compound & space group & functional & result \\
\hline
vanadium cobalt boride (V3Co20B6) & Fm-3m, cubic & r²SCAN & energy above the ground-state hull 66 meV atom⁻¹; atomization energy per atom 5.21 eV per atom; electronic density of states at the Fermi level N(EF) 0.79 per eV per atom; γ_band 53.9 mJ/(mol K²); calculated density 8.30 g/cc \\
dichromium phosphide (Cr2P) & Pnma, orthorhombic & r²SCAN & energy above the ground-state hull 22 meV atom⁻¹; atomization energy per atom 3.84 eV per atom; electronic density of states at the Fermi level N(EF) 0.65 per eV per atom; γ_band 4.62 mJ/(mol K²); calculated density 5.84 g/cc \\
Ti-Co-Al compound Ti11Co4Al9 & Cmmm, orthorhombic & r²SCAN & energy above the ground-state hull 16 meV atom⁻¹; atomization energy per atom 4.74 eV per atom; electronic density of states at the Fermi level N(EF) 0.48 per eV per atom; γ_band 27.1 mJ/(mol K²); calculated density 4.62 g/cc \\
La2Ni2SbAs & P-6m2, hexagonal & r²SCAN & energy above the ground-state hull 71 meV atom⁻¹; atomization energy per atom 4.82 eV per atom; electronic density of states at the Fermi level N(EF) 0.38 per eV per atom; γ_band 5.40 mJ/(mol K²); calculated density 7.36 g/cc; ΔHf (incl. SOC) -1.054 eV per atom \\
cobalt germanide (Co7Ge4) & P-6m2, hexagonal & r²SCAN & energy above the ground-state hull 115 meV atom⁻¹; atomization energy per atom 4.38 eV per atom; electronic density of states at the Fermi level N(EF) 0.64 per eV per atom; γ_band 16.5 mJ/(mol K²); calculated density 8.66 g/cc \\
Mg-Zn-Ga compound Mg4Zn2Ga & R-3m, rhombohedral & r²SCAN & energy above the ground-state hull 111 meV atom⁻¹; atomization energy per atom 1.83 eV per atom; electronic density of states at the Fermi level N(EF) 0.38 per eV per atom; γ_band 6.23 mJ/(mol K²); calculated density 3.60 g/cc \\
cobalt germanide (Co5Ge) & Cmmm, orthorhombic & r²SCAN & energy above the ground-state hull 69 meV atom⁻¹; atomization energy per atom 4.55 eV per atom; electronic density of states at the Fermi level N(EF) 0.60 per eV per atom; γ_band 8.46 mJ/(mol K²); calculated density 8.97 g/cc \\
ZrMn5Al & Pnma & r²SCAN & energy above the ground-state hull 83 meV atom⁻¹; atomization energy per atom 3.73 eV per atom; electronic density of states at the Fermi level N(EF) 0.53 per eV per atom; γ_band 8.75 mJ/(mol K²); calculated density 6.23 g/cc \\
Nb-V-Ni compound NbVNi4 & C2/m, monoclinic & r²SCAN & energy above the ground-state hull 45 meV atom⁻¹; atomization energy per atom 5.16 eV per atom; electronic density of states at the Fermi level N(EF) 0.68 per eV per atom; γ_band 9.66 mJ/(mol K²); calculated density 8.73 g/cc \\
palladium zinc antimonide (Pd15Zn4Sb) & P4/mmm, tetragonal & r²SCAN & energy above the ground-state hull 51 meV atom⁻¹; atomization energy per atom 3.83 eV per atom; electronic density of states at the Fermi level N(EF) 0.88 per eV per atom; γ_band 41.2 mJ/(mol K²); calculated density 11.06 g/cc; ΔHf (incl. SOC) -0.330 eV per atom \\
LaCu4P3 & P4/nmm & r²SCAN & energy above the ground-state hull 11 meV atom⁻¹; atomization energy per atom 4.27 eV per atom; electronic density of states at the Fermi level N(EF) 0.14 per eV per atom; γ_band 2.72 mJ/(mol K²); calculated density 6.56 g/cc \\
LaGa2Al & Amm2 & r²SCAN & energy above the ground-state hull 64 meV atom⁻¹; atomization energy per atom 3.90 eV per atom; electronic density of states at the Fermi level N(EF) 0.30 per eV per atom; γ_band 2.88 mJ/(mol K²); calculated density 5.81 g/cc \\
Fe-Pd-Au compound Fe2Pd3Au & P4/mmm, tetragonal & r²SCAN & energy above the ground-state hull 18 meV atom⁻¹; atomization energy per atom 4.31 eV per atom; electronic density of states at the Fermi level N(EF) 0.70 per eV per atom; γ_band 9.90 mJ/(mol K²); calculated density 11.93 g/cc; ΔHf (incl. SOC) -0.131 eV per atom \\
Sc-Rh-Ir-Zn compound ScRhIrZn & Pmmm, orthorhombic & r²SCAN & energy above the ground-state hull 31 meV atom⁻¹; atomization energy per atom 5.28 eV per atom; electronic density of states at the Fermi level N(EF) 0.36 per eV per atom; γ_band 3.40 mJ/(mol K²); calculated density 11.37 g/cc; ΔHf (incl. SOC) -0.745 eV per atom \\
Co-Rh-Pt compound CoRh6Pt5 & Immm, orthorhombic & r²SCAN & energy above the ground-state hull 21 meV atom⁻¹; atomization energy per atom 5.52 eV per atom; electronic density of states at the Fermi level N(EF) 1.19 per eV per atom; γ_band 33.7 mJ/(mol K²); calculated density 16.04 g/cc; ΔHf (incl. SOC) -0.043 eV per atom \\
Ti-Ag compound Ti2Ag & Cmcm, orthorhombic & r²SCAN & energy above the ground-state hull 63 meV atom⁻¹; atomization energy per atom 4.06 eV per atom; electronic density of states at the Fermi level N(EF) 0.83 per eV per atom; γ_band 5.88 mJ/(mol K²); calculated density 6.56 g/cc \\
Y-Pt-Ga compound YPtGa & Pnma, orthorhombic & r²SCAN & energy above the ground-state hull 0.0 meV atom⁻¹; atomization energy per atom 5.42 eV per atom; electronic density of states at the Fermi level N(EF) 0.52 per eV per atom; γ_band 3.69 mJ/(mol K²); calculated density 10.07 g/cc; ΔHf (incl. SOC) -1.196 eV per atom \\
gold rhodium tin sulfide (AuRhSnS3) & Cmcm, orthorhombic & r²SCAN & energy above the ground-state hull 88 meV atom⁻¹; atomization energy per atom 3.91 eV per atom; electronic density of states at the Fermi level N(EF) 0.29 per eV per atom; γ_band 4.02 mJ/(mol K²); calculated density 6.98 g/cc; ΔHf (incl. SOC) -0.411 eV per atom \\
hafnium palladium silicide (HfPdSi) & P-62m, hexagonal & r²SCAN & energy above the ground-state hull 50 meV atom⁻¹; atomization energy per atom 5.97 eV per atom; electronic density of states at the Fermi level N(EF) 0.36 per eV per atom; γ_band 2.55 mJ/(mol K²); calculated density 10.76 g/cc; ΔHf (incl. SOC) -0.928 eV per atom \\
Au-Al-Sn compound Au5Al2Sn2 & P-1, triclinic & r²SCAN & energy above the ground-state hull 79 meV atom⁻¹; atomization energy per atom 3.61 eV per atom; electronic density of states at the Fermi level N(EF) 0.35 per eV per atom; γ_band 7.38 mJ/(mol K²); calculated density 11.21 g/cc; ΔHf (incl. SOC) -0.193 eV per atom \\
Sc-Zr compound Sc13Zr3 & Amm2, orthorhombic & r²SCAN & energy above the ground-state hull 7 meV atom⁻¹; atomization energy per atom 4.34 eV per atom; electronic density of states at the Fermi level N(EF) 0.84 per eV per atom; γ_band 31.5 mJ/(mol K²); calculated density 3.62 g/cc \\
Co-Ru-Ir compound Co2RuIr2 & P-3m1, trigonal & r²SCAN & energy above the ground-state hull 62 meV atom⁻¹; atomization energy per atom 5.96 eV per atom; electronic density of states at the Fermi level N(EF) 0.83 per eV per atom; γ_band 9.75 mJ/(mol K²); calculated density 15.5 g/cc; ΔHf (incl. SOC) 0.028 eV per atom \\
Pd-Pt-Sn compound PdPt2Sn6 & P-3m1, trigonal & r²SCAN & energy above the ground-state hull 1 meV atom⁻¹; atomization energy per atom 4.30 eV per atom; electronic density of states at the Fermi level N(EF) 0.28 per eV per atom; γ_band 6.03 mJ/(mol K²); calculated density 9.84 g/cc; ΔHf (incl. SOC) -0.388 eV per atom \\
cobalt nickel germanide (CoNiGe) & P63/mmc, hexagonal & r²SCAN & energy above the ground-state hull 44 meV atom⁻¹; atomization energy per atom 4.55 eV per atom; electronic density of states at the Fermi level N(EF) 0.24 per eV per atom; γ_band 1.68 mJ/(mol K²); calculated density 9.05 g/cc \\